DFT results

Within r2SCAN+rVV10, (ZrO₂)₀.₈₅(HfO₂)₀.₁₅ glass (remark: a learned potential made the glass) is found to have a material density of 6.08 g/cc.
Within r2SCAN, C₁₀H₈Cl₄N₂Zn (P1̄, #2) is found to have an E_g (r2SCAN, no SOC) of 3.65 eV.
the lanthanum magnesium chromium hydride LaMg₂CrH₈ (P3̄m1, #164) was studied in r2SCAN, where its VB1–VB2 splitting in the spin channel of the VBM equals 0.57 eV.
Within BLYP, YZn₅ intermetallic (F4̄3m, #216) is found to have a DOS within ~0.2 eV of E_F of 0.436 states/eV per atom.